Q: What does r2SCAN+U give for Ca2FeMoO6 [P21/c]?
A: The second-order elastic constant C11 is 225 GPa, the second-order elastic constant C12 is 103 GPa, the second-order elastic constant C13 is 106 GPa, the second-order elastic constant C22 is 209 GPa, the second-order elastic constant C23 is 123 GPa and the second-order elastic constant C33 is 254 GPa.